DFT results

1. AsGa₆P₄Sb in Cm, #8: PET-OMAD-S+D3(BJ) (machine-learned potential) cell volume V (24 atoms) 505.5 Å³, volume per atom 21.06 Å³
2. CuAu-ordered GaInP₂ in P4̄m2, #115: DFT (PBEsol) cell volume V 90.51 Å³, number of formula units Z 1, volume per atom 22.63 Å³
3. GeNiPtSi in Pm, #6: DFT (PBEsol) cell volume V 112.0 Å³, number of formula units Z 2
4. BrClNa₂ in R3̄m, #166: r2SCAN+rVV10 cell volume V (hexagonal axes, 12 atoms) 283.0 Å³
5. Ba₂CrO₆Sb in Fm3̄m, #225: DFT (PBEsol) cell volume V 516.0 Å³, number of atoms in the cell 40, volume per atom 12.90 Å³
6. tantalum vanadium boride TaVB₄ in Immm, #71: HSE06 hybrid DFT cell volume V 101.2 Å³, number of formula units Z 2, volume per atom 8.429 Å³
7. Ge₃Si in P4̄m2, #115: GFN1-xTB (tight binding) cell volume V 94.87 Å³, number of formula units Z 1, volume per atom 23.72 Å³
8. scandium nickel silicide Sc₃Ni₄Si₄ in Immm, #71: r2SCAN+rVV10 cell volume V 308.0 Å³, number of atoms in the cell 22
9. BaSr3Sb2O in I4mm: rSCAN cell volume V (14 atoms) 450.4 Å³
10. GeP₄Rb₄Se₁₂ in Pca2₁, #29: r2SCAN meta-GGA cell volume V (Z = 4) 2657 Å³
11. BGa₃P₄ in Cm, #8: DFT (PBEsol) cell volume V 283.7 Å³, number of formula units Z 2
12. intermetallic Hf₂Ni₉Sn in P3̄m1, #164: DFT (PBEsol) cell volume V 149.2 Å³, number of atoms in the cell 12
13. RuNi8 in I4/mmm: DFT (PBEsol) cell volume V 194.0 Å³, number of atoms in the cell 18, volume per atom 10.78 Å³
14. intermetallic CrPb₂ in P6₂22, #180: HSE06 hybrid DFT (remark: not the ground state) cell volume V 236.9 Å³, number of formula units Z 3, volume per atom 26.32 Å³
15. K2TaNbS6 in Pmm2: MACE-MPA-0 (machine-learned potential) cell volume V 252.8 Å³, number of atoms in the cell 10
16. intermetallic Co₄NiAl₃ in Cmmm, #65: SevenNet-0 (machine-learned potential) cell volume V 184.0 Å³, number of formula units Z 2